Calculated properties

With r²SCAN, we obtain for Pd8AuAl2 (No. 12) a ΔHf of -0.50 eV per atom.

With r2SCAN+U, we obtain for KPbPuBr6 (No. 102) a ΔHf of -1.67 eV per atom.

Calculations on BaSrMgZnN (No. 47) (superlattice with a 1 + 1 repeat) with HSE yield a ΔHf of -0.24 eV per atom.

With r²SCAN, we obtain for Zr4C3 (No. 12) a ΔHf of -0.82 eV per atom.

With r2SCAN+rVV10, we obtain for Cu5SbCl12 (C2/m) a ΔHf of -0.81 eV per atom.

With r2SCAN+rVV10, we obtain for Ba3Au3P2 (No. 63) a ΔHf of -0.93 eV per atom.

With r²SCAN, we obtain for MgHf2N3 (Cmmm) a ΔHf of -1.77 eV per atom.

Calculations on Au3Sn4 (No. 12) with HSE (remark: doubtful: it includes the strain energy of another functional's geometry) yield a ΔHf of -0.10 eV per atom.